Simulation summary

compound & symmetry & case & functional & remark & result \\
\hline
GaGeAsS & P3m1, no. 156 & T = 600 K & r2SCAN+rVV10 & - & median speed (heat carriers along the best direction) 2.0 km/s; median lifetime (heat carriers along the best direction) 14 ps \\
Y₃Mg₄Rh₄ & Immm, no. 71 & - & r²SCAN & - & absorption of a small sphere in water (400 to 700 nm) 18 μm²/μm³; absorption of a small sphere in water (700 to 1350 nm) 4.7 μm²/μm³ \\
C10H10Cl4N2Pt & C2/m & at 3 GPa & r2SCAN+D3(BJ) & without LO-TO splitting & highest zone-center phonon frequency 3266 cm⁻¹ \\
Rh₄PdIn₅ & P4/mmm, no. 123 & - & r²SCAN & - & bulk modulus 163 GPa \\
Au₂InBi & R3̄m, no. 166 & - & r²SCAN & - & plasma frequency 8.49 eV; rms Fermi velocity 12.3 ×10⁵ m/s; resistivity times mean free path 8.70 ×10⁻¹⁶ Ω m²; lowest plasma frequency 8.19 eV; highest plasma frequency 9.05 eV; resistivity times mean free path along best axis 7.60 ×10⁻¹⁶ Ω m² \\
GdO₂ & C2/m, no. 12 & (110) face, terminated by O over Gd, from the bulk band edges & r²SCAN & - & surface electron affinity 1.10 eV \\
beta-V2N & P-31m & (11-21) surface & r²SCAN & - & surface energy 2.44 J/m² \\
Fe₂Ni₅Cu & I4/mmm, no. 139 & - & r2SCAN+SOC & - & spin magnetisation 1.28 T \\
CuZn2SbSe4 & I-42m & - & r2SCAN+rVV10 & - & electron mass (in the ab plane) 0.48 m_e; electron mass (along c) 5.0 m_e \\
Y₂Ir₃Pd₂B₄ & Fmmm, no. 69 & - & r²SCAN & - & shear modulus 75.0 GPa; Young's modulus 200 GPa; Poisson ratio 0.33; density 11 g/cm³; hydrostatic bulk modulus 200 GPa; universal anisotropy index 0.66 \\
C₁₆H₁₉N₂Sb & P1̄, no. 2 & - & r2SCAN+rVV10 & - & electron density of states mass 8.5 m_e; effective density of conduction states at 300 K 6.2e+20 per cm³; distance to the next conduction band 0.94 eV; hole mass 12 m_e; hole density of states mass 9.1 m_e; effective density of valence states at 300 K 6.9e+20 per cm³ \\
amorphous Sn65In25Ga10 oxide & - & - & r2SCAN+rVV10 & a learned potential made the glass; this method failed its lab check; its conductivities tend to be low & Allen-Feldman thermal conductivity at 300 K 0.818 W/(m K); thermal diffusivity at 300 K 0.329 mm²/s \\
Y₂Se₃ & Fddd, no. 70 & - & r2SCAN+rVV10 & - & formation energy -2.19 eV per atom \\
Cr₃AlB₄ & Pmmm, no. 47 & - & r²SCAN & - & mean on site force constant (Cr) 270 N/m; mean on site force constant (Al) 173 N/m; mean on site force constant (B) 291 N/m \\
Hg₂ZnO₃ & Cmc2₁, no. 36 & - & r²SCAN & - & interband ε2 (3 eV) 2.9; interband ε2 (5 eV) 2.0 \\
AgInS₂ & R3̄m, no. 166 & - & r²SCAN & - & mean static permittivity 25.3; mean polar phonon 28 meV; mean phonon 18 meV \\